Calculated properties

## rubidium sodium lithium iodide (Rb3Na2LiI6) (space group C2/m, no. 12)
r2SCAN+rVV10 results
energy above hull: 37 meV/atom
cohesive energy: 2.80 eV/atom
density: 3.81 g/cm³
formation energy with spin-orbit coupling: -1.529 eV/atom

## sodium lanthanum rhodium hydride (NaLaRhH5) (space group P4/nmm, no. 129)
r2SCAN results
energy above hull: 56 meV/atom
cohesive energy: 3.27 eV/atom
density: 4.39 g/cm³

## thallium manganese tin fluoride (Tl2MnSnF6) (space group R-3, no. 148)
r2SCAN+U results
energy above hull: 80 meV/atom
density: 6.64 g/cm³
formation energy with spin-orbit coupling: -2.293 eV/atom

## cesium sodium thallium bromide (Cs2NaTlBr6) (space group Fm-3m, no. 225)
r2SCAN+rVV10 results
energy above hull: 9 meV/atom
cohesive energy: 2.86 eV/atom
density: 4.65 g/cm³
formation energy with spin-orbit coupling: -1.454 eV/atom